r2SCAN+rVV10 with HSE06 band edges gives a holmium-for-zinc substitution (HoZn) in hexagonal zinc telluride in P63mc a zero phonon line (hole capture at charge -3) of 2.10 eV, a relaxation energy (hole capture at charge -3) of 0.43 eV, a mean phonon energy (hole capture at charge -3) of 14 meV, a lower bound on the Huang Rhys factor (hole capture at charge -3) of 31.9, a classical barrier to nonradiative capture (hole capture at charge -3) of 1.61 eV and an emission peak if radiative (hole capture at charge -3) of 1.66 eV.
r2SCAN with HSE06 band edges gives a zirconium-for-praseodymium substitution (ZrPr) in Pr5Si2O8(SeO3)3F in P-1 (Wyckoff 2i, at 0.35 0.47 0.26 in direct coordinates) a zero phonon line (hole capture at charge -1) of 3.16 eV, a relaxation energy (hole capture at charge -1) of 1.07 eV, a mean phonon energy (hole capture at charge -1) of 53 meV, a classical barrier to nonradiative capture (hole capture at charge -1) of 1.01 eV, an emission peak if radiative (hole capture at charge -1) of 2.09 eV and an emission width at 300 K (hole capture at charge -1) of 0.64 eV.
DD-RSH-CAM predicts that a tungsten-for-aluminum substitution (WAl) in alpha-aluminium oxide has a zero phonon line (hole capture at charge 0) of 5.21 eV, a relaxation energy (hole capture at charge 0) of 1.14 eV, a mean phonon energy (hole capture at charge 0) of 98 meV, a lower bound on the Huang Rhys factor (hole capture at charge 0) of 11.7, a classical barrier to nonradiative capture (hole capture at charge 0) of 3.62 eV and an emission peak if radiative (hole capture at charge 0) of 4.07 eV.
r2SCAN with HSE06 band edges gives a boron monovacancy (VB) in Ba7Zr(BO3)6 in R-3 a zero phonon line (electron capture at charge -2) of 3.03 eV, a relaxation energy (electron capture at charge -2) of 1.20 eV, a mean phonon energy (electron capture at charge -2) of 37 meV, a lower bound on the Huang Rhys factor (electron capture at charge -2) of 32.4, a classical barrier to nonradiative capture (electron capture at charge -2) of 0.70 eV and an emission peak if radiative (electron capture at charge -2) of 1.83 eV.
r2SCAN with HSE06 band edges gives an oxygen monovacancy (VO) in Ca4Nb2O9 in P21/c (4e site (0.48, 0.21, 0.22)) (remark: further charges may be stable) a zero phonon line (hole capture at charge +1) of 3.81 eV.
r2SCAN with HSE06 band edges predicts that a tin monovacancy (VSn) in olivine-type Mg2SnS4 (remark: further charges may be stable) has a zero phonon line (electron capture at charge +1) of 1.79 eV, a relaxation energy (electron capture at charge +1) of 0.99 eV, an emission peak if radiative (electron capture at charge +1) of 0.80 eV and an emission width at 300 K (electron capture at charge +1) of 0.56 eV.
r2SCAN with HSE06 band edges predicts that a gallium monovacancy (VGa) in GaAlP2 in P-4m2 (remark: further charges may be stable) has a zero phonon line (hole capture at charge -2) of 1.23 eV, a relaxation energy (hole capture at charge -2) of 0.15 eV, a mean phonon energy (hole capture at charge -2) of 34 meV, a lower bound on the Huang Rhys factor (hole capture at charge -2) of 4.5, a classical barrier to nonradiative capture (hole capture at charge -2) of 1.90 eV and an emission peak if radiative (hole capture at charge -2) of 1.08 eV.
r2SCAN+rVV10 with HSE06 band edges predicts that a manganese-for-zinc substitution (MnZn) in ZnBeTe2 in Pmn21 has a zero phonon line (hole capture at charge -1) of 2.38 eV, a relaxation energy (hole capture at charge -1) of 0.06 eV, an emission peak if radiative (hole capture at charge -1) of 2.32 eV and an emission width at 300 K (hole capture at charge -1) of 0.13 eV.
HSE06 hybrid DFT predicts that a ruthenium interstitial defect (Ru_{i}) in cubic scandium(III) oxide in Ia-3 (remark: further charges may be stable) has a zero phonon line (hole capture at charge +1) of 4.03 eV, a relaxation energy (hole capture at charge +1) of 1.40 eV, a mean phonon energy (hole capture at charge +1) of 66 meV, a lower bound on the Huang Rhys factor (hole capture at charge +1) of 21.2, a classical barrier to nonradiative capture (hole capture at charge +1) of 1.24 eV and an emission peak if radiative (hole capture at charge +1) of 2.64 eV.
HSE06 hybrid DFT gives a molybdenum interstitial defect (Mo_{i}) in monoclinic hafnium dioxide (remark: further charges may be stable) a zero phonon line (electron capture at charge +3) of 2.92 eV, a relaxation energy (electron capture at charge +3) of 1.75 eV, a mean phonon energy (electron capture at charge +3) of 47 meV, a classical barrier to nonradiative capture (electron capture at charge +3) of 0.20 eV, an emission peak if radiative (electron capture at charge +3) of 1.17 eV and an emission width at 300 K (electron capture at charge +3) of 0.79 eV.
r2SCAN+rVV10 with HSE06 band edges gives a silicon-for-aluminum substitution (SiAl) in Ag2Al2Te3S in C2 a zero phonon line (hole capture at charge -1) of 1.41 eV, a relaxation energy (hole capture at charge -1) of 0.60 eV, an emission peak if radiative (hole capture at charge -1) of 0.81 eV and an emission width at 300 K (hole capture at charge -1) of 0.42 eV.
r2SCAN with HSE06 band edges gives an oxygen self-interstitial (O_{i}) in Ba2PtZrO6 in Fm-3m (remark: further charges may be stable) a zero phonon line (hole capture at charge -1) of 2.46 eV, a relaxation energy (hole capture at charge -1) of 1.70 eV, an emission peak if radiative (hole capture at charge -1) of 0.77 eV and an emission width at 300 K (hole capture at charge -1) of 0.73 eV.
r2SCAN with HSE06 band edges predicts that a nitrogen-for-oxygen substitution (NO) in calcium scandium oxide (CaSc2O4) in Cmcm (on the 4a site, fractional coordinates 0, 0, 0) (remark: further charges may be stable) has a zero phonon line (electron capture at charge 0) of 2.68 eV.
r2SCAN+rVV10 with HSE06 band edges gives a hydrogen monovacancy (VH) in KF·2H2O in Pmc21 (2b site (0.5, 0.27, 0.71)) a zero phonon line (electron capture at charge 0) of 3.89 eV, a relaxation energy (electron capture at charge 0) of 1.71 eV, a mean phonon energy (electron capture at charge 0) of 103 meV, a classical barrier to nonradiative capture (electron capture at charge 0) of 0.69 eV, an emission peak if radiative (electron capture at charge 0) of 2.18 eV and an emission width at 300 K (electron capture at charge 0) of 1.01 eV.
r2SCAN with HSE06 band edges predicts that an arsenic monovacancy (VAs) in YZnAsO in P4/nmm (remark: further charges may be stable) has a zero phonon line (hole capture at charge -1) of 1.07 eV and a relaxation energy (hole capture at charge -1) of 0.75 eV.
r2SCAN+rVV10 with HSE06 band edges predicts that a sulfur-on-gallium antisite defect (SGa) in YGaS3 in Ama2 (remark: further charges may be stable) has a zero phonon line (electron capture at charge 0) of 1.76 eV, a relaxation energy (electron capture at charge 0) of 0.64 eV, a mean phonon energy (electron capture at charge 0) of 28 meV, a lower bound on the Huang Rhys factor (electron capture at charge 0) of 22.4, a classical barrier to nonradiative capture (electron capture at charge 0) of 0.50 eV and an emission peak if radiative (electron capture at charge 0) of 1.13 eV.